MnNa₂O₂ (space group C2/c) by r²SCAN+U -> stiffness matrix element C44 30.6 GPa, stiffness matrix element C55 24.9 GPa, stiffness matrix element C66 44.1 GPa, stiffness matrix element C15 4.7 GPa, stiffness matrix element C25 -2.7 GPa, stiffness matrix element C35 7.5 GPa
SbFeO₃ (space group R3c) by CHGNet 0.3.0 (machine-learned potential) (remark: not the ground state; without LO-TO splitting) -> maximum zone-center phonon frequency (no LO-TO splitting) 660 cm⁻¹
BeLiBO₃ (space group P1̄) by DFT (r2SCAN) -> stiffness matrix element C45 -4.5 GPa, stiffness matrix element C46 -17.9 GPa, stiffness matrix element C56 -1.0 GPa
Ru5Ir (space group P-62m) by DFT (r2SCAN) (remark: doubtful) -> D(E) averaged from about 0.2 eV below to about 0.2 eV above EF 0.741 states/eV per atom
NiSr₂TeO₆ (space group I4/m) by DFT (r2SCAN) (remark: not the ground state) -> lattice parameter a 5.552 Å, lattice constant c 8.027 Å, ρ 6.141 g/cm³, ⟨dNN⟩ 2.071 Å [experiment: NiSr2TeO6 (monoclinic distorted perovskite, C2/m): density 6.15 g/cm³ (X-ray density, X-ray diffraction)]
SnHgAg₂Se₃S (space group Cm), holes by r²SCAN with spin–orbit coupling (remark: The undoped crystal's own electrons and holes change the coefficient by 10 μV/K or more up to 10¹⁸ per cm³ at 300 K, up to 10¹⁹ at 600 K and up to 10²⁰ at 900 K, and the second set's often at heavier doping and lower temperature too. Those values, of which some even have their sign reversed, hang on the gap, and on giving electrons and holes the same relaxation time. r2SCAN usually makes a gap too narrow. HSE06 gives these bands a gap of 0.57 eV) -> Seebeck coefficient (1e+18 cm⁻³ doping, 600 K) -78 uV/K, Seebeck coefficient (1e+19 cm⁻³ doping, 600 K) 120 uV/K, Seebeck coefficient (1e+20 cm⁻³ doping, 600 K) 269 uV/K, Seebeck coefficient (1e+21 cm⁻³ doping, 600 K) 128 uV/K
Hg2Zn6S5Se3 (space group R3m), As substituting for Se (site 1 of 3), 1 in 9 by hybrid DFT (HSE06) -> energy of substitution 2.40 eV
MnMoTe₄ (space group P3̄m1) by rev-vdW-DF2 -> D(E) averaged from about 0.2 eV below to about 0.2 eV above EF 0.535 states/eV per atom, spin polarization around the Fermi energy -22.28 %, maximum local spin moment 2.660 Bohr magnetons
interface between Mo₃Ga and Ge(111) by DFT (r2SCAN) -> interfacial energy γ 1.46 J/m2
RbKHg2As2 (space group P-3m1) by r²SCAN+rVV10 -> nearest-neighbour Hg–As distance 2.63 Å, nearest-neighbour K–Hg distance 3.56 Å, nearest-neighbour Rb–As distance 3.69 Å
NiCoRuW (space group Pmmm) by DFT (r2SCAN) -> D(E) averaged from about 0.2 eV below to about 0.2 eV above EF 0.603 states/eV per atom, average Fermi velocity 3.611 10⁵ m/s, spin polarization around the Fermi energy 20.99 %, maximum local spin moment 1.192 Bohr magnetons
Ga₂Bi₂Rb₂O₇ (space group P3̄m1) by DFT (r2SCAN) -> electron density-of-states effective mass 1.3 m_e, effective conduction band density of states (300 K) 3.7e+19 cm⁻³, energy difference between the first and second conduction bands 0.98 eV, effective mass of a hole (m*h) 16 m_e, m*_DOS,h 16 m_e, Nv at 300 K 1.7e+21 cm⁻³